Simulation summary

* YAu₃O₆ (space group C2/c, #15): r²SCAN+rVV10 conventional cell volume 1062 Å³, number of atoms in the cell 80
* Mo₃WS₄Se₄ (space group Pm, #6): r²SCAN+D3(BJ) conventional cell volume 230.6 Å³, number of formula units Z 1, volume per atom 19.21 Å³
* Mo₆AlIn (space group Pm3̄, #200): SevenNet-l3i5 (machine-learned potential) conventional cell volume 128.4 Å³, number of formula units Z 1
* Ni₅H₄ (space group R3̄m, #166): r2SCAN conventional cell volume (hexagonal axes) 180.9 Å³, number of atoms in the cell 27
* ScMgCu₄Sn₂ (space group P4/mmm, #123): r2SCAN conventional cell volume 128.2 Å³, number of formula units Z 1
* PtHfIrO6 (space group Pmn21): r2SCAN conventional cell volume 203.8 Å³, number of atoms in the cell 18
* tetragonal AgInS₂: AM05 conventional cell volume 385.0 Å³, number of atoms in the cell 16
* Cs₂AuAlI₆ (space group P4/mmm, #123): PET-OMAD-S (machine-learned potential) conventional cell volume (10 atoms) 373.5 Å³
* Pt3TeO6 (space group R3): CHGNet 0.3.0 (machine-learned potential) (remark: doubtful: it relaxed to a cell whose proportions differ from the given one's by over 8%) conventional cell volume (hexagonal axes) 439.7 Å³, number of formula units Z 3, volume per atom 14.66 Å³
* As₂SO (space group P1̄, #2): rVV10 conventional cell volume (8 atoms) 169.3 Å³, volume per atom 21.16 Å³
* SnSi₅Ge₁₀ (space group Imm2, #44): GFN1-xTB (tight binding) conventional cell volume 767.4 Å³, number of formula units Z 2
* Lu₂S (space group R3̄m, #166): r2SCAN conventional cell volume (hexagonal axes) 209.2 Å³, number of atoms in the cell 9, volume per atom 23.24 Å³
* Zr₃SiC (space group Pm3̄m, #221): HSE06 conventional cell volume (Z = 1) 88.16 Å³, volume per atom 17.63 Å³
* bcc Pt: CHGNet 0.3.0 (machine-learned potential) conventional cell volume 32.02 Å³, number of atoms in the cell 2, volume per atom 16.01 Å³
* LaScSb₄ (space group Amm2, #38): PBE conventional cell volume (Z = 2) 329.0 Å³, volume per atom 27.41 Å³
* K2BaHgBi2 (space group Pmc21): r²SCAN+rVV10 conventional cell volume 442.3 Å³, number of atoms in the cell 12
* K₂TiNbO₆ (space group Fm3̄m, #225): LDA conventional cell volume 477.4 Å³, number of formula units Z 4, volume per atom 11.94 Å³
* TiC (space group P6₃/mmc, #194): PBEsol conventional cell volume (Z = 2) 47.28 Å³
* ZnGa₂GeN₄ (space group Pmn2₁, #31): r²SCAN+rVV10 conventional cell volume 180.5 Å³, number of formula units Z 2
* VMn (space group Pm-3m): PBEsol conventional cell volume 22.83 Å³, number of formula units Z 1
* SrRu₂O₆ (space group P3̄1m, #162): AM05 conventional cell volume 122.6 Å³, number of atoms in the cell 9
* HfZrTi₂Se₈ (space group Pm, #6): MACE-MPA-0+D3(BJ) (machine-learned potential) conventional cell volume 254.9 Å³, number of formula units Z 1
* TlGa₃S₄ (space group I422, #97): MACE-MPA-0 (machine-learned potential) conventional cell volume (16 atoms) 373.6 Å³, volume per atom 23.35 Å³
* Pt₃Cu₂Au₃B (space group P6̄2m, #189): r2SCAN conventional cell volume 128.3 Å³, number of formula units Z 1
* Mg4S2SeTe (space group Amm2): r2SCAN conventional cell volume 417.4 Å³, number of formula units Z 2
* CaZn2 (space group Imma): rev-vdW-DF2 conventional cell volume (12 atoms) 248.3 Å³
* Ca3Ti3Cu4 (space group P63/m): r2SCAN conventional cell volume (20 atoms) 438.0 Å³
* Rb4HI3 (space group Cmmm): PBEsol conventional cell volume 705.8 Å³, number of atoms in the cell 16, volume per atom 44.11 Å³
* Cu₂InAlSe₂S₂ (space group P1, #1): r2SCAN conventional cell volume 170.2 Å³, number of formula units Z 1
* AgVP₂ (space group R3̄m, #166): PET-OMat-S (machine-learned potential) conventional cell volume (hexagonal axes, Z = 3) 185.5 Å³
* IrAg (space group P6̄m2, #187): PBEsol conventional cell volume (2 atoms) 30.45 Å³
* φ-AgIn2 (space group I4/mcm): HSE06 conventional cell volume (Z = 4) 272.1 Å³